Simulation summary

With HSE06, on the structure from r²SCAN, of the electrons alone, at long wavelengths, we obtain for GdAlO3 perovskite in Pnma an optical birefringence of 0.029 and a RI of 1.982.

With r²SCAN, of the electrons alone, at long wavelengths, we obtain for MgS2Sb2Se2 in P63mc an optical birefringence of 0.641 and a RI of 3.403.

Calculations on CaZn2Ti2Ta2O12 in R-3 with HSE06, of the electrons alone, at long wavelengths yield an optical birefringence of 0.269 and a RI of 2.039.

With HSE06, of the electrons alone, at long wavelengths, we obtain for Hg2Nb2O7 in Fd-3m an optical birefringence of 0.000 and a RI of 2.447.

Calculations on AlNaSe2 in I4/mcm with B3LYP, of the electrons alone, at long wavelengths yield an optical birefringence of 0.186 and a RI of 2.172.

Calculations on K2NaS3SbSe in P21 with r²SCAN, of the electrons alone, at long wavelengths yield an optical birefringence of 0.060 and a RI of 2.031.

Calculations on Al2GeS in I-42d with r²SCANh, of the electrons alone, at long wavelengths yield an optical birefringence of 0.078 and a RI of 2.909.

Calculations on Gd3InO6 in Ia-3 with HSE06, on the structure from r²SCAN+U, of the electrons alone, at long wavelengths yield an optical birefringence of 0.000.

With r²SCAN, of the electrons alone, at long wavelengths, we obtain for ZnIn3AsS4 in P1 an optical birefringence of 0.029 and a RI of 2.532.

With HSE06, of the electrons alone, at long wavelengths, we obtain for 2H-silver aluminate an optical birefringence of 0.102 and a RI of 2.205.

With r²SCAN+U, of the electrons alone, at long wavelengths, we obtain for α-tungsten trioxide in P4/ncc an optical birefringence of 0.409 and a RI of 2.366. In experiments on WO3 (P21/c), the size of the birefringence is 0.42 (single crystal, 298 K, maximum birefringence, modified Chaulnes method) and the refractive index is 2.5 (single crystal, 298 K, mean of principal indices, modified Chaulnes method).